Computed values

Task: estimate the r²SCAN+rVV10 and r²SCAN result for rhombohedral ordered Bi<sub>2</sub>Te<sub>1.5</sub>S<sub>1.5</sub> (R3m).
Answer: largest shear thickness coupling k2 1.3 %, largest clamped film e31f 0.52 C/m² and largest harvesting figure 0.3 GPa

Q: What does DFT-r2SCAN give for Sr6Bi2O11 (P1)?
A: The largest shear thickness coupling k2 is 0.3 %, the largest clamped film e31f is 0.18 C/m² and the largest harvesting figure is 0.27 GPa.

Task: estimate the r²SCAN+rVV10 and r²SCAN result for tetragonal ordered Cd<sub>0.5</sub>Zn<sub>0.5</sub>Se (P-4m2).
Answer: largest shear thickness coupling k2 1.2 %, largest clamped film e31f 0.18 C/m² and largest harvesting figure 0.4 GPa

Task: estimate the DFT-r2SCAN result for hexagonal La<sub>3</sub>AgSiSe<sub>7</sub> (P6<sub>3</sub>).
Answer: largest shear thickness coupling k2 3.2 %, largest clamped film e31f 0.57 C/m² and largest harvesting figure 2.2 GPa

Task: estimate the r²SCAN+U and HSE06 result for CoV5O12 (P1).
Answer: largest shear thickness coupling k2 2.6 %, largest clamped film e31f 0.42 C/m² and largest harvesting figure 1.4 GPa

Q: What does DFT-r2SCAN give for orthorhombic YAgSe<sub>2</sub> (P2<sub>1</sub>2<sub>1</sub>2<sub>1</sub>)?
A: The largest shear thickness coupling k2 is 0.2 %, the largest clamped film e31f is 0.12 C/m² and the largest harvesting figure is 0.1 GPa.

Task: estimate the r²SCAN and HSE06 result for orthorhombic Y<sub>3</sub>ReO<sub>7</sub> (C222<sub>1</sub>).
Answer: largest shear thickness coupling k2 0.0 %, largest clamped film e31f 0.06 C/m² and largest harvesting figure 0.03 GPa

Task: estimate the DFT-r2SCAN result for trigonal CaPtTeO<sub>6</sub> (P312).
Answer: largest shear thickness coupling k2 0.9 %, largest clamped film e31f 0.34 C/m² and largest harvesting figure 1.3 GPa

Task: estimate the DFT-r2SCAN result for Sr3Ga3Ge2NbO14 (P321).
Answer: largest shear thickness coupling k2 3.0 %, largest clamped film e31f 0.53 C/m² and largest harvesting figure 2.6 GPa

Task: estimate the r²SCAN+rVV10 and r²SCAN result for cubic ordered Mg<sub>0.25</sub>Cd<sub>0.75</sub>Te (P-43m).
Answer: largest shear thickness coupling k2 0.7 %, largest clamped film e31f 0.12 C/m² and largest harvesting figure 0.2 GPa

Task: estimate the DFT-r2SCAN result for rhombohedral Tm(HCO<sub>2</sub>)<sub>3</sub> (R3m).
Answer: largest shear thickness coupling k2 3.1 %, largest clamped film e31f 0.40 C/m² and largest harvesting figure 2.4 GPa

Q: What does DFT-r2SCAN give for orthorhombic GeB<sub>4</sub>O<sub>7</sub> (Pmn2<sub>1</sub>)?
A: The largest shear thickness coupling k2 is 5.4 %, the largest clamped film e31f is 0.87 C/m² and the largest harvesting figure is 10.2 GPa.